Computed values

crystal & space group & system & theory & remark & result \\
\hline
L21 NdAg2In & - & - & r2SCAN & - & average frequency weighted by the Nd partial VDOS 108 cm^-1; average frequency weighted by the Ag partial VDOS 79 cm^-1; average frequency weighted by the In partial VDOS 93 cm^-1 \\
D024 ZrPt3 & P63/mmc & - & r2SCAN + spin-orbit coupling & The undoped crystal's own electrons and holes change the coefficient by 10 μV/K or more up to 10²⁰ per cm³ at 300 K, up to 10²¹ at 600 K and up to 10²¹ at 900 K, and the second set's often at heavier doping and lower temperature too. Those values, of which some even have their sign reversed, hang on the overlap, and on giving electrons and holes the same relaxation time. HSE06 gives these bands no gap & a-axis electrical conductivity per relaxation time σ/τ of the undoped material at 300 K 57 ×10¹⁸ per Ω m s; a-axis electrical conductivity per relaxation time σ/τ of the undoped material at 600 K 58 ×10¹⁸ per Ω m s; a-axis electrical conductivity per relaxation time σ/τ of the undoped material at 900 K 59 ×10¹⁸ per Ω m s; ratio of c-axis electrical conductivity to relaxation time at 300 K without doping 110 ×10¹⁸ per Ω m s; ratio of c-axis electrical conductivity to relaxation time at 600 K without doping 110 ×10¹⁸ per Ω m s; ratio of c-axis electrical conductivity to relaxation time at 900 K without doping 110 ×10¹⁸ per Ω m s \\
hexagonal SmPtAs & P6$_{3}$/mmc & - & r2SCAN & - & number of 5d electrons per samarium atom in filled states 2.1; centroid of the occupied Sm 5d PDOS (E$_{F}$ = 0) -3.18 eV; number of 5d electrons per platinum atom in filled states 9.0; centroid of the occupied Pt 5d PDOS (E$_{F}$ = 0) -3.68 eV; number of 4s electrons per arsenic atom in filled states 1.5; centroid of the occupied As 4s PDOS (E$_{F}$ = 0) -11.92 eV \\
tetragonal Y$_{2}$Ag$_{3}$AuAl$_{4}$ & P$\bar{4}$m2 & - & r2SCAN & - & reflectance trough wavelength 540 nm; reflectivity at the dip wavelength 41 % \\
YAu3In & Pmmn & - & r2SCAN & - & atomic volume 21 Å^3/atom \\
triclinic Te$_{2}$O$_{3}$F$_{2}$ & P$\bar{1}$ & oxygen self-interstitial & DD-RSH-CAM & - & (2+/0) CTL above the VBM 2.36 eV; (2+/0) CTL below the CBM 3.47 eV \\
Ta$_{3}$B$_{2}$(100) on an AlInAs$_{2}$(100) [zincblende (110)] substrate & - & - & r2SCAN+rVV10 & this method failed a lab check: work of separation & work of separation 2.77 J m⁻² \\
MgLaAlO4 & Aem2 & - & PBEsol & - & E$_{form}$ -3.0 eV/atom \\
monoclinic Na$_{3}$PaTi$_{2}$Te$_{6}$ & C2/m & - & r2SCAN+rVV10 & - & number of 6d electrons per protactinium atom in filled states 2.8; number of 5f electrons per protactinium atom in filled states 1.8; centroid of the occupied Pa 5f PDOS (E$_{F}$ = 0) -1.44 eV; number of 3d electrons per titanium atom in filled states 2.8; centroid of the occupied Ti 3d PDOS (E$_{F}$ = 0) -1.70 eV; number of 5s electrons per tellurium atom in filled states 1.7 \\
CsTiBr3 & C2/m & - & r2SCAN+U+rVV10 & - & single-axis rms displacement u$_{rms}$ (Cs, 298 K) 0.182 Å; single-axis rms displacement u$_{rms}$ (Ti, 298 K) 0.134 Å; single-axis rms displacement u$_{rms}$ (Br, 298 K) 0.152 Å \\
rhombohedral Pd$_{4}$InAl$_{3}$ & R$\bar{3}$m & - & r2SCAN & - & CIELAB lightness L* 71; CIELAB a* (+ red, − green) 35; color parameter b* 11; C* value in CIELAB color space 37 \\
Sr2GaTiO6 & Fm-3m & - & HSE06 & - & computed bandgap E$_{g}$ for a single spin orientation 5.29 eV \\
SrZr4Te8 & C2/m & - & r2SCAN+rVV10 & - & shear modulus μ 17 GPa; Young modulus 43 GPa \\
monoclinic Ta$_{6}$NbW$_{2}$ & C2/m & - & r2SCAN & - & bare Drude plasma energy 5.98 eV; lowest bare plasma energy over all polarisations 4.97 eV; position of the lowest plasmon resonance 22.96 eV; plasmonic figure of merit −ε′/ε″ at 633 nm 0.03; solar absorptance of an opaque sample 35 %; VLT (10 nm film) 26 % \\
monoclinic Ca$_{2}$Ga$_{3}$Al & Cm & - & r2SCAN & - & bare Drude plasma energy 3.27 eV; lowest bare plasma energy over all polarisations 2.73 eV; position of the lowest plasmon resonance 13.16 eV; solar absorptance of an opaque sample 43 %; VLT (10 nm film) 14 %; width of the photon-energy range with hyperbolic dispersion 0.00 eV \\
orthorhombic PdAu$_{2}$Ga$_{6}$ & Immm & - & r2SCAN & - & number of 4d electrons per palladium atom in filled states 9.2; centroid of the occupied Pd 4d PDOS (E$_{F}$ = 0) -4.00 eV; number of 5d electrons per gold atom in filled states 9.5; centroid of the occupied Au 5d PDOS (E$_{F}$ = 0) -5.69 eV; number of 4s electrons per gallium atom in filled states 1.2; centroid of the occupied Ga 4s PDOS (E$_{F}$ = 0) -6.33 eV \\